| Formula | Symmetry | System | Method | Remark | Result |
|---|---|---|---|---|---|
| tetragonal Ag4MnTe4 | I-42m, no. 121 | - | r2SCAN+rVV10 | - | silver 4d density of states at the Fermi energy per eV per silver atom 0.20; manganese 3d density of states at the Fermi energy per eV per manganese atom 0.32; tellurium 5s density of states at the Fermi energy per eV per tellurium atom 0.009; tellurium 5p density of states at the Fermi energy per eV per tellurium atom 0.85 |
| monoclinic NaGaAs | C2/m, no. 12 | - | r2SCAN meta-GGA | - | ΔH_f -0.51 eV per atom |
| film of Cu2GeTe3(010) (Imm2) on MgSc2S4(110) (Fd-3m) | - | - | r2SCAN+rVV10 | - | closest atomic contact across the interface 2.29 Å; interfacial dipole shift -0.0980 eV |
| 1T-platinum disulphide | - | sulfur vacancy, in the growth that favours it most | r2SCAN+rVV10 with HSE06 band edges | - | E_f(q = 0, E_F = E_VBM) 1.80 eV; E_f(q = -1, E_F = E_VBM) 2.62 eV |
| orthorhombic CsCu2TaSe4 | Ama2, no. 40 | temperature: 300 | r2SCAN meta-GGA | - | κ_L along c at 300 K (r2SCAN-BTE) 1.17 W/m-K |
| monoclinic palladium diphosphide (PdP2) | C2/c, no. 15 | at 300 K | r2SCAN meta-GGA | - | third-order force as a percentage of the second-order force for classical thermal displacements 13; percentage contribution of four-phonon processes to the scattering of heat-carrying phonons 8; percent of lattice heat conduction due to interband phonon tunneling 0.00 |
| orthorhombic ordered Ga0.75Al0.25N | Pmn21, no. 31 | - | r2SCAN meta-GGA | - | ΔH_f -0.90 eV per atom |
| anti-ReO3 tricopper nitride | - | - | r2SCAN meta-GGA | - | Cu-projected ⟨ω_ph⟩ 156 cm-1; N-projected ⟨ω_ph⟩ 587 cm-1 |
| triclinic calcium triphosphide (CaP3) | P-1, no. 2 | - | r2SCAN meta-GGA | - | C44 31.1 GPa; C55 41.3 GPa; C66 40.6 GPa; C14 6.6 GPa; C15 -6.7 GPa; C16 -6.9 GPa |
| Sc4GeSe3 | Cmmm | - | r2SCAN meta-GGA | - | V/N 20.7 Å^3/atom |
| cubic CrFe4Pt | F-43m, no. 216 | - | r2SCAN meta-GGA | - | electronic density of states at the Fermi level N(E_F) 0.51 per eV per atom |
| Ag2CdGeS4 | Pna21 | electrons | HSE06 + spin-orbit coupling | - | maximum PF/τ at 300 K 1.8 ×10¹⁰ W/(m K² s); maximum PF/τ at 600 K 4.8 ×10¹⁰ W/(m K² s); maximum PF/τ at 900 K 8.5 ×10¹⁰ W/(m K² s) |
| rhombohedral MgCd3Pd6Si2 | R3m, no. 160 | - | PET-MAD-S 1.6 (machine-learned potential) | - | arithmetic mean of the Voigt and Reuss shear moduli 48.95 GPa; isotropic Young's modulus in the Voigt–Reuss–Hill (VRH) scheme 129.8 GPa; maximum zone-centre vibrational frequency of the computational cell 410.6 cm-1; ν_VRH 0.326; polycrystalline longitudinal sound velocity 4.613 km/s; transverse sound velocity v_t of the polycrystalline aggregate 2.343 km/s |
| orthorhombic Os16Ga48O | Fmmm, no. 69 | no spin | r2SCAN meta-GGA | - | V/N 17.6 Å^3/atom |
| hexagonal Mg3CuAl3Si2 | P-62m, no. 189 | - | DFT (PBEsol) | - | lowest Γ-point phonon frequency excluding acoustic modes (imaginary reported as negative) 147.8 cm-1; ρ_ph(300 K) in the ab plane 17.87 μΩ-cm; e-ph resistivity at 300 K (I ∥ c) 13.64 μΩ-cm; λ_e-ph 0.387; 300 K electron mean free path 9.745 nm |
| orthorhombic PtZnGa2 | Cmcm, no. 63 | - | r2SCAN meta-GGA | - | modulus of elasticity in shear 30.5 GPa; E-modulus 83.6 GPa; Poisson ratio 0.37; D_calc 10.3 g/cm3; bulk modulus under hydrostatic loading 96.4 GPa; universal anisotropy 5.5 |
| orthorhombic BaSrTa2O7 | Immm, no. 71 | (011) slab, top layer a half-occupied layer of Sr, then 2 O, from the bulk band edges | HSE06 hybrid DFT | - | surface ionization energy 6.80 eV |
| Se50As25Sb25 glass | - | - | r2SCAN+rVV10 | a learned potential made the glass | material density 4.993 g/cm3; E-modulus 19.8 GPa; average coordination number 2.57; mean bond length 2.570 Å; ΔE_f -0.0864 eV per atom |
| monoclinic AlSnO2 | P21/c, no. 14 | - | r2SCAN+rVV10 | - | D_calc 5.63 g/cm3; energy relative to competing phases 71 meV atom⁻¹; cohesive energy per atom 5.63 eV per atom; DOS(E_F) 0.09 per eV per atom |
| AgScSe2 | P212121 | - | r2SCAN meta-GGA | - | mean static relative permittivity ε_s 21.2; average polar phonon energy 30 meV; ⟨ħω_ph⟩ 16 meV |
| libethenite-type zinc hydroxide phosphate | - | - | r2SCAN meta-GGA | - | highest linear electro-optical (Pockels) coefficient 0.00 pm/V; largest product of the cubed refractive index and the Pockels coefficient 0.00 pm/V; largest electro-optic n³r normalised to the permittivity along the field 0.00 pm/V |
| tetragonal In2Ga3AlSb6 | P-4m2, no. 115 | silicon-for-antimony substitution (site 1 of 3), 1 in 12 | HSE06 hybrid DFT | doubtful: it includes the strain energy of another functional's geometry | substitutional energy 1.39 eV |
| Nb4GeC2P | P-6m2 | - | r2SCAN meta-GGA | - | Im ε_inter at ħω = 0.5 eV 49; Im ε_inter at ħω = 0.75 eV 35; Im ε_inter at ħω = 1 eV 43; Im ε_inter at ħω = 1.25 eV 32; Im ε_inter at ħω = 1.5 eV 27; Im ε_inter at ħω = 2 eV 20 |
| triclinic C17H11N2O4Re | P-1, no. 2 | - | r2SCAN+rVV10 | - | energy above hull (E_hull) 207 meV atom⁻¹; cohesive energy per atom 5.53 eV per atom; D_calc 2.19 g/cm3; SOC-corrected formation energy -0.219 eV per atom |
| Sr2MgSb2 | Cmc21 | Li on Sr's site, site 4a at 0 0.03 0, in the growth that favours it most | r2SCAN+rVV10 with HSE06 band edges | - | formation energy with the Fermi level at midgap 0.84 eV |
| tetragonal Ba2AgSbO6 | I4/m, no. 87 | - | r2SCAN + spin-orbit coupling | The undoped crystal's own electrons and holes change the coefficient by 10 μV/K or more up to 10¹⁸ per cm³ at 600 K and up to 10²⁰ at 900 K, and the second set's often at heavier doping and lower temperature too. Those values, of which some even have their sign reversed, hang on the gap, and on giving electrons and holes the same relaxation time. r2SCAN usually makes a gap too narrow. HSE06 gives these bands a gap of 1.86 eV | intrinsic Seebeck coefficient along the a axis at 600 K -345 μV K⁻¹; intrinsic Seebeck coefficient along the a axis at 900 K -284 μV K⁻¹; intrinsic Seebeck coefficient along the c axis at 600 K 120 μV K⁻¹; intrinsic Seebeck coefficient along the c axis at 900 K 129 μV K⁻¹ |
| monoclinic lithium azide (LiN3) | C2/m, no. 12 | phosphorus-for-nitrogen substitution, site 2d at 0 0.5 0.5 | r2SCAN with HSE06 band edges | - | donor level (0/+) above E_v 1.22 eV; donor level (0/+) below E_c 3.80 eV; acceptor level (-/0) above E_v 2.82 eV; acceptor level (-/0) below E_c 2.20 eV; double acceptor level (2-/-) above E_v 4.33 eV; double acceptor level (2-/-) below E_c 0.69 eV |
| rhombohedral Li4TaNb3O12 | R3, no. 146 | titanium-for-tantalum substitution | r2SCAN with HSE06 band edges | - | FWHM at 300 K of the luminescence from electron capture by a centre of charge 0 0.67 eV |
| tetragonal La2Zn5Al3 | P-4m2, no. 115 | neutral lanthanum vacancy, 40-atom cell, from the pure elements | SOGGA | doubtful: it includes the strain energy of another functional's geometry | defect formation energy 4.43 eV |
| Bi4(P2Se6)3 | P-1 | interstitial H, in the growth that favours it most | r2SCAN+rVV10 with HSE06 band edges | - | E_f(q = +1, E_F = E_VBM) -0.03 eV; E_f(q = -1, E_F = E_VBM) 2.76 eV |
| trigonal Tl3YAs2O6 | P-3m1, no. 164 | - | r2SCAN shifted to the HSE06 gap | - | direct optical absorption onset E_onset at 1 μm⁻¹ 3.61 eV; calculated offset of the absorption onset above the band gap 0.09 eV; direct optical absorption onset E_onset at 10 μm⁻¹ 4.00 eV; 589 nm absorption coefficient due to k-conserving transitions 0.00 per μm; theoretical maximum power conversion efficiency of a 0.5 μm thick solar cell from direct absorption 0.9 % |
| orthorhombic Ir8PdZnB6 | Pmmm, no. 47 | - | r2SCAN meta-GGA | - | mean Bader basin volume V_Bader of Ir 15.5 Å3; mean Bader basin volume V_Bader of Pd 14.8 Å3; mean Bader basin volume V_Bader of Zn 10.9 Å3; mean Bader basin volume V_Bader of B 6.0 Å3 |